Simulation summary

| Crystal | Symmetry | Case | Method | Remark | Result |
|---|---|---|---|---|---|
| monoclinic FMoO4Sm | P2_1/c | - | r2SCAN | - | electron mass (at 5° from the normal to the bc plane) 2.3 m_e; electron mass (at 5° from c) 2.5 m_e; electron mass (along b) 33 m_e |
| tetragonal BiO2Sc2 | I4/mmm | P_Bi center, 1 in 5 | r2SCAN | - | density of states within about 0.4 eV of the Fermi level 0.129 states/eV per atom |
| monoclinic AgO5PbPu | C2/c | - | r2SCAN | - | hole mass (at 8° from [101]) 1.5 m_e; hole mass (along b) 4.2 m_e; hole mass (at 9° from [10−1]) 13 m_e |
| monoclinic Cr2PaSe6Tl3 | C2/m | - | r2SCAN+rVV10 | - | states at the Fermi level per eV per atom of its element (Tl 6s) 0.026; states at the Fermi level per eV per atom of its element (Tl 6p) 0.26; states at the Fermi level per eV per atom of its element (Cr 3d) 0.86; states at the Fermi level per eV per atom of its element (Pa 6d) 0.11; states at the Fermi level per eV per atom of its element (Pa 5f) 1.87; states at the Fermi level per eV per atom of its element (Se 4p) 0.15 |
| C8H7Cl4N2O2 | P21/m | - | r2SCAN+rVV10 | - | field gradient Vzz (O) -14.9 ×10²¹ V/m²; field gradient's asymmetry (O) 0.41; quadrupole coupling size (O) 9.24 MHz; highest NQR line (O) 2.69 MHz |
| Cu6InGa | P-6m2 | Li substituting for Cu (site 1 of 2), 1 in 36 | GAM | doubtful: it includes the strain energy of another functional's geometry | substitution energy 0.31 eV |
| triclinic Co3F12Rb2Zn | P-1 | - | r2SCAN+U | - | other spins edge below the valence band top 0.55 eV; other spins edge above the conduction band bottom 0.01 eV |
| tetragonal NiO6PtSb | P4_2nm | - | r2SCAN+U | - | states at the Fermi level 0.21 per eV per atom |
| orthorhombic Hf2N | Pnnm | - | derived from r2SCAN and from the RPA on formation and cohesion (on r2SCAN's orbitals) | - | disagreement between the RPA's formation energy and the functional's 0.125 eV per atom |
| tetragonal CdGeIn2N4 | I-42m | - | HSE06 | - | calculated least direct gap 1.15 eV; calculated band gap with spin-orbit coupling 1.16 eV |
| P-3m1 SnSe2(0001) on I41/amd ZrSiO4(100) | - | - | r2SCAN+rVV10 with HSE06 band edges | - | valence offset (film less substrate) 2.52 eV; conduction offset (film less substrate) -2.70 eV |
| orthorhombic CScW | Imma | - | PBEsol | - | energy of formation -0.32 eV per atom |
| cubic BaLa2O4 | Fd-3m | H_i center | DD-RSH-CAM | - | transition level above valence band (+1/-1) 4.62 eV; transition level below conduction band (+1/-1) 1.59 eV |
| monoclinic Al4Cu2Nb2W | Cm | - | SG4 | - | density of states within about 0.4 eV of the Fermi level 0.616 states/eV per atom |
| rhombohedral SrTe4Y3 | R3m | - | r2SCAN, for the best-conducting or the mean polarisation | above a zero of ε1 at 2.07 eV that is too damped to count | energy of the lowest plasmon for the best-conducting or the mean polarisation 15.36 eV |
| monoclinic K2O17Ti8 | C2/m | - | r2SCAN | - | energy above hull 14 meV/atom; cohesive energy 6.45 eV/atom; density 3.43 g/cm³ |
| monoclinic C9H11AlN2 | C2/m | - | r2SCAN+rVV10 | - | electrons per atom (filled shells, N 2p) 3.4; band centre from the valence band top (filled shells, N 2p) -5.31 eV; electrons per atom (filled shells, H 1s) 0.7; band centre from the valence band top (filled shells, H 1s) -5.76 eV; electrons per atom (filled shells, Al 3p) 1.1; band centre from the valence band top (filled shells, Al 3p) -4.25 eV |
| Al5InSbAs5 | Cm | - | r2SCAN | - | mean distance from In to its 4 nearest neighbours 2.675 Å; mean distance from Al to its 4 nearest neighbours 2.546 Å |
| tetragonal CsLiTe3Zn2 (221) surface | P4_2/mmc | - | r2SCAN+rVV10 | - | surface energy 0.32 J/m² |
| monoclinic Ag2AlCaF8 | P2/m | - | r2SCAN + SOC | - | spin magnetisation 0.07 T |
| SrO(100) covered by Y4C5(100) | - | - | r2SCAN+rVV10 with HSE06 band edges | this method failed a lab check: a barrier's change between two metals on one substrate | electron barrier 0.637 eV; hole barrier 4.14 eV |
| rhombohedral AcK2O12Pu3 | R-3m | - | r2SCAN | - | volume 17.1 Å³ per atom |
| trigonal As2CeLi3 | P-3m1 | - | r2SCAN | - | net moment 0.00 μB per atom |
| trigonal BIn3N6Sc2 | P3m1 | - | r2SCAN | - | mean electron mass 0.37 electron masses |
| tetragonal CuOSeY | P4/nmm | Nd_Y center, in the growth that favours it most | r2SCAN with HSE06 band edges | - | formation energy with Fermi level at valence band top (charge 0) -0.01 eV |
| orthorhombic Ag2AlF5 | Immm | - | r2SCAN | - | isochoric specific heat at 298 K 0.497 J/(g K) |
| orthorhombic F7KSc2 | Cmmm | F_i center, in the growth that favours it most | r2SCAN with HSE06 band edges | - | formation energy with Fermi level in mid gap -0.78 eV |
| HfTaSe4 | C2/m | - | r2SCAN+rVV10 | - | bulk modulus 40 GPa |
| Li2HfF6 | P-31m | - | HSE06 | - | electronic permittivity 2.16; refractive index 1.47; birefringence 0.006; reflectance below the gap 0.036; electronic polarisability 6.52 Å³ per formula unit |
| CuAlSe2(101)/CuInSe2(101) stack, coincidence cell 2 | - | - | r2SCAN+rVV10 with HSE06 band edges | this method missed its lab check | valence offset (film less substrate) -0.44 eV; conduction offset (film less substrate) 1.13 eV |
| trigonal F6FeKSr | P312 | - | r2SCAN+U | - | energy above hull 82 meV/atom; density 3.32 g/cm³ |
| TiSnPtS6 | P3m1 | - | optPBE-vdW | doubtful: it includes the strain energy of another functional's geometry | energy of formation -0.79 eV per atom |